Computed values

r2SCAN and HSE06 predicts that NaCuF3 (sodium copper trifluoride) (P21/c) has an εs of 6.3.